Simulation summary

TiV4Mo [F-43m] by r2SCAN -> volume 14.3 Å³/atom
wurtzite-stannite ZnCu2GeS4, temp. 600 K by r2SCAN -> lattice thermal conductivity 3.8 W/(m K), isotopically pure lattice thermal conductivity 3.8 W/(m K), lattice thermal conductivity in 100 nm grains 2.2 W/(m K), lattice thermal diffusivity 1.7 mm²/s, isochoric heat capacity 2.18 MJ/(m³ K), heat capacity weighted anharmonic linewidth percent of frequency 5.9